First-principles data

We ran r²SCAN on Ba3La4O9 [R3, no. 146] and found that its formation energy per atom is -3.31 eV/atom. We ran r²SCAN on MnZn5 [Cm, no. 8] and found that its DOS at the Fermi level is 0.36 per eV per atom. We ran r2SCAN+U on inverse spinel NiMn2O4 [Imma, no. 74] and found that its energy above the convex hull is 17 meV atom⁻¹ and its D_calc is 5.21 g cm⁻³. When Ba2PdAu3Ga4 [P-4m2, no. 115] is calculated with PET-OMat-S (machine-learned potential), the lowest zone-centre optic mode frequency (negative when imaginary) is -27.16 cm^-1. We ran r²SCAN on a Mg2C3(110) slab [Pnnm, no. 58] (Mg-terminated, with C beneath, from the bulk band edges) and found that its surface ionization potential (IP) is 3.38 eV. When C6H8MnN10O2 [Aea2] is calculated with r2SCAN+rVV10, the unsigned quadrupole coupling constant (QCC) of O is 8.69 MHz and the highest-frequency O NQR line is 2.50 MHz. When scheelite-type ScVO4 [I41/a] (-0.75% biaxial strain in the (001) plane) is calculated with GGA-PBEsol, the lowest zone-centre optic mode frequency (negative when imaginary) is 171.5 cm^-1, the average high-frequency dielectric constant is 6.133, the long-wavelength refractive index n∞ averaged over polarisation directions is 2.477 and the refractive index difference ne − no is -0.174. We ran r2SCAN+U on a beta-CoSO4(100) slab (O-terminated, with S and 3 O beneath) and found that its outward relaxation of surface O atoms relative to the slab center is -0.05 Å. When Zr6Fe2N [P21/c, no. 14] is calculated with r²SCAN, the magnetic moment per atom is 0.00 Bohr magnetons per atom. We ran r²SCAN on SrZrP2 [R-3m, no. 166] and found that its absorption cross section per particle volume (C_abs/V) for a small sphere immersed in water, 400 to 700 nm is 17 μm²/μm³ and its absorption cross section per particle volume (C_abs/V) for a small sphere immersed in water, 700 to 1350 nm is 4.6 μm²/μm³. When electrons in NaLiSi2O5·2H2O [C2/c] is calculated with r2SCAN + SOC, the maximum power factor divided by relaxation time at 300 K is 3.0 ×10¹⁰ W/(m K² s), the maximum power factor divided by relaxation time at 600 K is 8.4 ×10¹⁰ W/(m K² s) and the maximum power factor divided by relaxation time at 900 K is 15 ×10¹⁰ W/(m K² s). When Ni3Mn2V(PO4)6 [R3, no. 146] is calculated with r2SCAN+U, the d ln M/d ln V is 0.94 and the bulk modulus (K) is 111 GPa. We ran r2SCAN+rVV10 with HSE06 band edges on YP(100) [Fm-3m] deposited on AlAs(100) [F-43m] (remark: this method failed a lab check: a barrier's change between two metals on one substrate) and found that its n-type Schottky barrier height is 1.66 eV and its p-type Schottky barrier height is 0.325 eV. When CAl4Cl6O [R3m, no. 160] is calculated with HSE06+D3(BJ), the theoretical VBM–CBM gap is 3.34 eV. We ran r2SCAN+rVV10 on the (111) surface of Cs2TaCl6 [Fm-3m] (ending in Cs over 3 Cl) and found that its outward relaxation of surface Cs atoms relative to the slab center is -0.09 Å. When MgCr3(SO4)6 [R3, no. 146] is calculated with r2SCAN+U, the Bader volume averaged over Mg sites is 4.6 Å³, the Bader volume averaged over Cr sites is 7.5 Å³, the Bader volume averaged over S sites is 3.4 Å³ and the Bader volume averaged over O sites is 15.0 Å³. When Ca2Bi3 [Immm, no. 71] is calculated with r²SCAN, the lowest zone-centre optic mode frequency (negative when imaginary) is 36.28 cm^-1. We ran r²SCAN on Ti4Zn5Al2 [P2/m] and found that its largest local spin moment inside an integration sphere is 0.76 μ_B. When Sr4Cd3Si5 [P63/mmc] (spin-orbit: if heavy) is calculated with phonons alone in r2SCAN, at 300 K, the phonon-limited electrical resistivity at 300 K is 161.09 μΩ cm and the electronic mean free path ℓ at T = 300 K from r²SCAN, with any spin–orbit coupling correction included is 2.5 nm. We ran r²SCAN on LaNiPd2Ga4 [R-3m] and found that its main component Vzz of the EFG tensor at La is 5.01 ×10²¹ V/m², its asymmetry parameter η of the La EFG tensor is 0.00, its unsigned quadrupole coupling constant (QCC) of La is 25.0 MHz, its highest-frequency La NQR line is 5.35 MHz, its main component Vzz of the EFG tensor at Pd is -1.06 ×10²¹ V/m² and its asymmetry parameter η of the Pd EFG tensor is 0.00. When La2Mg2Al15 [R-3m, no. 166] is calculated with r²SCAN, the theoretical VBM–CBM gap is 0.00 eV. We ran r²SCAN on MnAl6Si2 [P-62m, no. 189] (remark: With all its spins parallel, the crystal lies 14 meV per spin above this order in r2SCAN, which is far more than in the model. So its spins don't follow the model, and none of these values can be relied on) and found that its mean combined spin moment of each Mn atom and the polarization it induces is 1.22 μ_B. When a EuDy2Ta2WN6(001) slab [Cmcm, no. 63] is calculated with r²SCAN, the E_surf is 1.82 J/m2. When the Li3NbO4(110) [I-43m]/SiO2(01-11) [P3221] interface is calculated with r2SCAN+rVV10, the shortest interatomic distance across the interface is 1.63 Å.